Pb3WO6 (Fm-3m, cubic), at 6 GPa by HSE03 => theoretical band-gap energy 0.56 eV
C5H5ClIP (P21/m, monoclinic) by HSE06+D3(BJ) => theoretical band-gap energy 3.86 eV
LuRbO2 (R-3m, rhombohedral) by LDA+U => theoretical band-gap energy 0.32 eV
ScVWO7 (R-3m, rhombohedral) by r2SCAN+rVV10 => theoretical band-gap energy 2.94 eV